DFT results

Task: estimate the HSE06 + spin-orbit coupling result for n-type carriers in orthorhombic As2O5.
Answer: S (900 K, doping 1e+18 cm⁻³) -520 μV K⁻¹, S (900 K, doping 1e+19 cm⁻³) -323 μV K⁻¹ and S (900 K, doping 1e+20 cm⁻³) -144 μV K⁻¹

Q: What does HSE06 + spin-orbit coupling give for n-type carriers in Li2O3Ta in C2/m, no. 12?
A: The S (900 K, doping 1e+18 cm⁻³) is -751 μV K⁻¹, the S (900 K, doping 1e+19 cm⁻³) is -559 μV K⁻¹, the S (900 K, doping 1e+20 cm⁻³) is -361 μV K⁻¹ and the S (900 K, doping 1e+21 cm⁻³) is -166 μV K⁻¹.

Task: estimate the r2SCAN + spin-orbit coupling result for p-type carriers in CRh3Y in Pm-3m, no. 221 (remark: The undoped crystal's own electrons and holes change the coefficient by 10 μV/K or more up to 10²⁰ per cm³ at 300 K, up to 10²¹ at 600 K and up to 10²¹ at 900 K, and the second set's often at heavier doping and lower temperature too. Those values, of which some even have their sign reversed, hang on the overlap, and on giving electrons and holes the same relaxation time. r2SCAN can close a real gap. HSE06 gives these bands no gap).
Answer: S (900 K, doping 1e+18 cm⁻³) -5 μV K⁻¹, S (900 K, doping 1e+19 cm⁻³) -5 μV K⁻¹, S (900 K, doping 1e+20 cm⁻³) -1 μV K⁻¹ and S (900 K, doping 1e+21 cm⁻³) 34 μV K⁻¹

Task: estimate the r2SCAN + spin-orbit coupling result for n-type carriers in Ba2O6PdTi in Fm-3m, no. 225 (remark: The undoped crystal's own electrons and holes change the coefficient by 10 μV/K or more up to 10¹⁸ per cm³ at 600 K and up to 10¹⁹ at 900 K, and the second set's often at heavier doping and lower temperature too. Those values hang on the gap, and on giving electrons and holes the same relaxation time. r2SCAN usually makes a gap too narrow. HSE06 gives these bands a gap of 2.05 eV).
Answer: S (900 K, doping 1e+18 cm⁻³) -439 μV K⁻¹, S (900 K, doping 1e+19 cm⁻³) -460 μV K⁻¹, S (900 K, doping 1e+20 cm⁻³) -315 μV K⁻¹ and S (900 K, doping 1e+21 cm⁻³) -125 μV K⁻¹